When Al₄P₃As (P4̄m2) is calculated with DFT (r2SCAN), the volume of the unit cell is 168.4 Å³ and the number of formula units Z is 1.
We ran DFT (r2SCAN) on YScTe2 (R-3m) and found that its cell volume (hexagonal axes) is 328.6 Å³ and its number of formula units Z is 3.
We ran DFT-PBEsol on zinc-blende ScN and found that its unit cell volume (8 atoms) is 113.5 Å³.
We ran DFT (r2SCAN) on Ag₂HgGeSe₂S₂ (C2) and found that its volume of the unit cell is 394.4 Å³ and its number of formula units Z is 2.
We ran PBE+D3 on In₂Ga₂SSe₃ (Cm) and found that its unit-cell volume is 436.1 Å³ and its number of atoms in the cell is 16.
We ran OFR2 on β-SrCN₂ and found that its volume of the unit cell (hexagonal axes) is 202.8 Å³, its number of formula units Z is 3 and its volume per atom is 16.90 Å³.
We ran DFT-PBE on Ge₂SnN₄ (R3m) and found that its cell volume V (hexagonal axes) is 479.7 Å³ and its number of formula units Z is 6.
We ran hybrid DFT (HSE06) on SnCd₃STe₃ (P3m1) and found that its cell volume V is 272.4 Å³, its number of atoms in the cell is 8 and its volume per atom is 34.05 Å³.
When intermetallic Ta₃Nb₃Sn₂ (Pmm2) is calculated with PET-OMat-S (machine-learned potential), the conventional cell volume is 151.2 Å³ and the number of formula units Z is 1.
When the manganese iridium boride Mn₃Ir₂₀B₆ (Fm3̄m) is calculated with DFT-PBE, the unit cell volume (Z = 4) is 1498 Å³.
When Mo7W (Im-3m) is calculated with DFT-PBEsol, the unit cell volume is 246.3 Å³ and the number of formula units Z is 2.
We ran PET-MAD-S 1.6 (machine-learned potential) on the cadmium mercury zinc selenide CdHg₂Zn₂Se₅ (R3m) and found that its conventional cell volume (hexagonal axes, 30 atoms) is 800.0 Å³ and its volume per atom is 26.67 Å³.
We ran DFT (r2SCAN) on the copper aluminum sulfide Cu₂AlS₃ (Imm2) and found that its cell volume (Z = 2) is 217.2 Å³.
We ran DFT-PBE on the tungsten nickel carbide W₂NiC₂ (P4/mbm) and found that its conventional cell volume (Z = 2) is 102.9 Å³.
When LaPtSi2 (Cmcm) is calculated with DFT (r2SCAN), the cell volume V (Z = 4) is 315.0 Å³.
When intermetallic Sc₅AlSn₃ (P6₃/mcm) is calculated with DFT (r2SCAN), the unit cell volume (18 atoms) is 397.1 Å³.